Computed values

BaNpO4 (Pbcm) by r²SCAN+U => unit cell volume 382.6 Å³, number of formula units Z 4
Ba₂TiRuO₆ (P4/mmm, No. 123) by SevenNet-0 (machine-learned potential) => unit cell volume (10 atoms) 132.6 Å³
Li₂CeAs₂ (P3̄m1, No. 164) by r²SCAN => unit cell volume (5 atoms) 107.7 Å³
monoclinic Li3InCl6 (C2/m) by PBEsol => unit cell volume (Z = 2) 417.4 Å³
K₃VO₄ (Pnma, No. 62) by r²SCAN+U => unit cell volume 580.8 Å³, number of formula units Z 4
delafossite CuScO2 (R-3m) by r²SCAN => unit cell volume (hexagonal axes) 153.9 Å³, number of formula units Z 3, volume per atom 12.82 Å³
Ti₅W (Cmmm, No. 65) by PBEsol => unit cell volume 196.9 Å³, number of formula units Z 2, volume per atom 16.41 Å³
NbTi₂O₆ (P4₂/mnm, No. 136) by PBEsol => unit cell volume 194.7 Å³, number of atoms in the cell 18
MgYCu₂ (P4/mmm, No. 123) by r²SCAN => unit cell volume 72.53 Å³, number of atoms in the cell 4
W₅Mo₆Al (Immm, No. 71) by r²SCAN => unit cell volume (Z = 2) 375.6 Å³
columbite-type NiNb₂O₆ by r²SCAN0 => unit cell volume 396.0 Å³, number of atoms in the cell 36
Zn₄S₃Se (Pmn2₁, No. 31) by PBEsol => unit cell volume 319.5 Å³, number of atoms in the cell 16
TaNbC₂ (P6̄, No. 174) by SOGGA => unit cell volume (12 atoms) 141.8 Å³, volume per atom 11.82 Å³
Sc₂AlSiGe (Imm2, No. 44) by PET-OMat-S (machine-learned potential) => unit cell volume (10 atoms) 182.8 Å³
CsAgMgTe₂ (I4̄m2, No. 119) by r²SCAN+rVV10 => unit cell volume (10 atoms) 328.7 Å³, volume per atom 32.87 Å³
BaPdSn₂ (Pnma, No. 62) by r²SCAN => unit cell volume 433.8 Å³, number of atoms in the cell 16
ScIn₅S₉ (P6₃cm, No. 185) by r²SCAN+rVV10 => unit cell volume 673.2 Å³, number of formula units Z 2
TaNbMo₂C₂N₂ (Pmm2, No. 25) by r²SCAN => unit cell volume 84.72 Å³, number of formula units Z 1, volume per atom 10.59 Å³
Sc₂Ge₅ (Imma, No. 74) by r²SCAN => unit cell volume (84 atoms) 1736 Å³, volume per atom 20.67 Å³
Ba₈V₇O₂₂ (C2/m, No. 12) by r²SCAN+U+rVV10 => unit cell volume 1092 Å³, number of atoms in the cell 74
Fe4NiInGa (Cm) by PBEsol => unit cell volume (Z = 2) 175.0 Å³
PdF₄ (I4₁md, No. 109) by r²SCAN+rVV10 => unit cell volume 244.4 Å³, number of atoms in the cell 20
NiN₂O₂F₄ (C2/m, No. 12) by r²SCAN+rVV10 => unit cell volume 204.8 Å³, number of atoms in the cell 18
TaMo₂ (I4/mmm, No. 139) by PBE => unit cell volume (Z = 2) 99.09 Å³, volume per atom 16.52 Å³